Computed values

## Na2 S1 [P3m1, trigonal]
r2SCAN results
density: 1.90 g/cm³
energy above competing phases: 35 meV/atom
cohesive energy: 2.94 eV/atom
measured: Na2 S1 (Fm-3m): density = 1.856 g/cm³ (293 K); Na2 S1 (antifluorite, Fm-3m): cohesive energy = 207.4 kcal/mol

## Ac1 Au1 Sb1 [P63/mmc, hexagonal]
r2SCAN results
density: 10.30 g/cm³
cohesive energy: 4.25 eV/atom
states at Fermi level: 0.05 per eV per atom

## Ag1 Ba1 C4 Rb1 [I4mm, tetragonal]
r2SCAN results
density: 3.53 g/cm³
energy above competing phases: 348 meV/atom
cohesive energy: 4.95 eV/atom

## C4 Th1 [P-3m1, trigonal]
r2SCAN results
density: 6.74 g/cm³
energy above competing phases: 159 meV/atom
cohesive energy: 7.36 eV/atom
states at Fermi level: 0.20 per eV per atom

## Cu2 Mn1 O4 [P21212, orthorhombic]
r2SCAN results
density: 5.95 g/cm³
energy above competing phases: 85 meV/atom
cohesive energy: 4.41 eV/atom

## Au1 Br4 Rb1 [P21/c, monoclinic]
r²SCAN+rVV10 results
density: 5.11 g/cm³
energy above competing phases: -26 meV/atom
cohesive energy: 2.62 eV/atom
measured: Au1 Br4 Rb1 (phase not stated): density = 4.92 g/cm³ (pycnometry)

## Ba1 Br2 F1 [C2/m, monoclinic]
r²SCAN+rVV10 results
density: 4.78 g/cm³
energy above competing phases: 29 meV/atom
cohesive energy: 4.10 eV/atom

## Sr2Mn9Sn8 [Cm]
r2SCAN results
density: 6.67 g/cm³
energy above competing phases: 70 meV/atom
cohesive energy: 3.25 eV/atom
states at Fermi level: 0.43 per eV per atom

## Zr2CuGa5 [I4/mmm]
r2SCAN results
density: 7.55 g/cm³
energy above competing phases: 11 meV/atom
cohesive energy: 4.19 eV/atom
states at Fermi level: 0.24 per eV per atom

## SrIn [Pm-3m]
PBEsol results
density: 5.25 g/cm³
states at Fermi level: 0.55 per eV per atom

## TiSiO4 [I41/amd], no spin
r²SCAN+rVV10 results
density: 4.03 g/cm³
cohesive energy: 6.64 eV/atom

## F6 Pb1 Th1 [P-6m2, hexagonal]
r²SCAN+rVV10 results
density: 8.21 g/cm³
energy above competing phases: 36 meV/atom
cohesive energy: 5.58 eV/atom

## Mo3 P2 Ta1 W2 [C2, monoclinic], non-spin-polarized
r2SCAN results
density: 12.65 g/cm³
cohesive energy: 6.32 eV/atom
states at Fermi level: 0.575 per eV per atom

## low quartz (SiO2)
LDA results
density: 2.72 g/cm³
measured: density = 2.648 g/cm³ (quartz, single crystal, 298 K)

## Gd2 I1 Mn2 [P-6m2, hexagonal]
r²SCAN+rVV10 results
density: 7.32 g/cm³
cohesive energy: 3.82 eV/atom
states at Fermi level: 0.711 per eV per atom

## La1 O2 Tl1 [R-3m, rhombohedral]
r2SCAN results
density: 8.08 g/cm³
cohesive energy: 5.36 eV/atom